Calculated properties

1. BaCaF2 (barium calcium fluoride) in R-3m: r2SCAN frequency of the lowest Γ-point optical mode (negative values denote imaginary frequencies) 109.1 cm^-1
2. Zr-Nb-Re compound ZrNbRe2 in P4/mmm, applied [100]–[001] shear of +3.38%: HSE06 frequency of the lowest Γ-point optical mode (negative values denote imaginary frequencies) 127.6 cm^-1
3. AgIn3P2Te2 in P-4m2: LDA frequency of the lowest Γ-point optical mode (negative values denote imaginary frequencies) 27.88 cm^-1
4. 1T-HfTe2, at a pressure of 1.5 GPa: rev-vdW-DF2 frequency of the lowest Γ-point optical mode (negative values denote imaginary frequencies) 95.82 cm^-1